At the PET-OMAD-S (machine-learned potential) level, orthorhombic BaAg (Pnma) shows a unit cell volume (Z = 4) of 271.5 Å³. At the EAM (force field) level, tetragonal Ta₂AgAl₅ (P4/mmm) shows a unit cell volume of 134.9 Å³, a number of formula units Z of 1 and a volume per atom of 16.87 Å³. At the HSE06 level, tetragonal TaRh₃Zn₂ (P4/mmm) shows a unit cell volume (Z = 1) of 86.22 Å³. At the r2SCAN level, hexagonal Hf₃Zr₃CuSb₂ (P-62m) shows a unit cell volume (9 atoms) of 191.0 Å³. According to HSE06, cubic CsTlPdF₆ (F-43m) has a unit cell volume of 666.4 Å³ and a number of atoms in the cell of 36. According to SevenNet-l3i5 (machine-learned potential), orthorhombic Zr₃N₂O₃ (Cmcm) has a unit cell volume of 473.0 Å³, a number of formula units Z of 4 and a volume per atom of 14.78 Å³. According to PET-OMat-S+D3(BJ) (machine-learned potential), MgZnO2 (P-6m2) has a unit cell volume (4 atoms) of 45.29 Å³ and a volume per atom of 11.32 Å³. At the r2SCAN+rVV10 level, monoclinic Ge₃As₂Se₃ (Cm) shows a unit cell volume of 431.2 Å³, a number of formula units Z of 2 and a volume per atom of 26.95 Å³. At the r2SCAN level, Hf2Zr (Pmmm) shows a unit cell volume (Z = 2) of 134.1 Å³. According to r2SCAN, monoclinic NbVRu₂Sb₂ (Pm) has a unit cell volume of 451.4 Å³ and a number of atoms in the cell of 24. According to r2SCAN+rVV10, KBr2Cl (P2/m) has a unit cell volume (4 atoms) of 138.8 Å³ and a volume per atom of 34.70 Å³. According to PBE, SrCaTi2O6 (I-42m) has a unit cell volume of 236.2 Å³ and a number of formula units Z of 2. At the PBE level, trigonal Zr₂P₂S (P-3m1) shows a unit cell volume of 94.66 Å³ and a number of atoms in the cell of 5. At the PBEsol level, cubic Mg₂PtCu (Fm-3m) shows a unit cell volume (Z = 4) of 243.4 Å³ and a volume per atom of 15.21 Å³. At the PBE level, cubic TlCl (F-43m) shows a unit cell volume (Z = 4) of 372.9 Å³. According to SevenNet-0 (machine-learned potential), hexagonal KLiTe (P-6m2) has a unit cell volume of 94.62 Å³ and a number of formula units Z of 1. At the r2SCAN level, 4H-Ge (P6₃/mmc) shows a unit cell volume of 182.7 Å³ and a number of atoms in the cell of 8. At the SG4 level, rhombohedral ordered InAs₀.₂Sb₀.₈ (R3m) shows a unit cell volume (hexagonal axes, 30 atoms) of 997.1 Å³. According to r2SCAN, triclinic Hf₃GeO₈ (P1) has a unit cell volume (12 atoms) of 133.2 Å³ and a volume per atom of 11.10 Å³. According to r2SCAN, triclinic Mn₂B (P-1) has a unit cell volume (30 atoms) of 319.5 Å³ and a volume per atom of 10.65 Å³. According to HSE06, cubic Na₈Al₆Si₆O₂₅ (P23) has a unit cell volume of 708.3 Å³ and a number of atoms in the cell of 45. According to r2SCAN+U, ScV2O6 (Cm) has a unit cell volume (Z = 2) of 240.5 Å³. At the PBE+D3(BJ) level, monoclinic MoReS₄ (Pm) shows a unit cell volume of 102.2 Å³ and a number of atoms in the cell of 6. At the r2SCAN level, In2Al2P3Sb (Cm) shows a unit cell volume of 400.1 Å³ and a number of formula units Z of 2.